CeLi2As2 in P-3m1 was studied in r2SCAN meta-GGA, where its electrons per atom (filled shells, Ce 5d) equals 2.3, its electrons per atom (filled shells, Ce 4f) equals 1.0, its band centre from the valence band top (filled shells, Ce 4f) equals -0.45 eV, its electrons per atom (filled shells, As 4s) equals 1.6, its band centre from the valence band top (filled shells, As 4s) equals -9.32 eV and its electrons per atom (filled shells, As 4p) equals 4.0.
In3Se2 in Fdd2 was studied in r2SCAN+rVV10, where its electrons per atom (filled shells, In 5s) equals 1.4, its band centre from the Fermi level (filled shells, In 5s) equals -4.51 eV, its electrons per atom (filled shells, In 5p) equals 1.5, its electrons per atom (filled shells, Se 4p) equals 4.5 and its band centre from the Fermi level (filled shells, Se 4p) equals -3.17 eV.
Within r2SCAN meta-GGA, Ac3O4At in P4/mmm is found to have an electrons per atom (filled shells, Ac 6d) of 1.2, a band centre from the valence band top (filled shells, Ac 6d) of -1.60 eV, an electrons per atom (filled shells, Ac 5f) of 0.4, a band centre from the valence band top (filled shells, Ac 5f) of -1.01 eV, an electrons per atom (filled shells, O 2p) of 4.7 and a band centre from the valence band top (filled shells, O 2p) of -1.03 eV.
Within r2SCAN+U, FrNi(CO3)2 in R-3 is found to have an electrons per atom (filled shells, Ni 3d) of 8.1, a band centre from the Fermi level (filled shells, Ni 3d) of -2.89 eV, an electrons per atom (filled shells, C 2p) of 1.4, a band centre from the Fermi level (filled shells, C 2p) of -6.43 eV, an electrons per atom (filled shells, O 2p) of 4.8 and a band centre from the Fermi level (filled shells, O 2p) of -3.59 eV.